DFT results

compound; symmetry; case; theory; remark; result
tetragonal WFeIr₂; I4/mmm; -; r2SCAN meta-GGA; -; "modulus of rigidity (G) 157 GPa; Young modulus 403 GPa; Poisson's ratio (μ) 0.28; density ρ 18.4 g/cc; incompressibility K 308 GPa; AU 0.76"
tetragonal Hf₂Rh₅GaB₂; P4/mbm; -; r2SCAN meta-GGA; -; "principal component of the electric field gradient at the hafnium site 10.2 ×10²¹ V/m²; electric field gradient asymmetry η at the hafnium nucleus 0.75; abs(CQ) for Hf 835 MHz; highest nuclear quadrupole resonance frequency of hafnium 168 MHz; principal component of the electric field gradient at the gallium site 1.92 ×10²¹ V/m²; electric field gradient asymmetry η at the gallium nucleus 0.00"
tetragonal Cr₂Mn₃As₃; I4/mmm; -; r2SCAN meta-GGA; -; "largest local moment 4.21 Bohr magnetons; magnetization 0.38 T; absolute value of the spin polarization at EF 1 %; ferromagnetic stabilization energy relative to the lowest competing magnetic order -176 meV per magnetic atom"
orthorhombic Au₃Sn; Pmmn; -; r2SCAN meta-GGA; -; volume 19.2 Å3/atom
orthorhombic HfO₂; Pca2₁; Zr_Hf-Ta_Hf pair; HSE06 hybrid DFT; "some electrons of Ta_Hf–Zr_Hf(-4) may be the host's own; some electrons of Ta_Hf–Zr_Hf(-5) may be the host's own; Ta_Hf–Zr_Hf(-5) may not be converged"; "transition level ε(4-/5-) measured from the VBM 5.65 eV; transition level ε(4-/5-) measured down from the CBM 0.44 eV"
tetragonal Sr₂Cu₂ZnO₂Se₂; I4/mmm; -; r2SCAN meta-GGA; -; "dE_g/dP 86.1 meV/GPa; calculated band gap volume deformation potential -6.66 eV; calculated V(∂Eg^dir/∂V) -6.66 eV; incompressibility K 77.4 GPa"
P3O4Br; P4/mmm; -; MACE-MPA-0 (machine-learned potential); -; volume 13.2 Å3/atom
InSbO3; R-3; -; r2SCAN+rVV10; -; valence-band separation Ev1 − Ev2 0.57 eV
AgBi2PdO6; R3; -; r2SCAN meta-GGA; -; volume 14.0 Å3/atom
Al6As5Sb; P3m1; +3% biaxial strain in the (0001) plane; HSE06 hybrid DFT; -; calculated direct gap Eg,dir 1.374 eV
monoclinic KS₂O₃; Cc; Va_S center, 4a site at (0.38, 0.14, 0.84); r2SCAN with HSE06 band edges; further charges may be stable; 300 K emission peak width (FWHM) for capture of a VBM hole by the -1 charge state 0.87 eV
tetragonal UFe₂Ni; P4/mmm; -; r2SCAN meta-GGA; -; "dNN(Fe–Ni) 2.67 Å; dNN(U–Fe) 2.67 Å"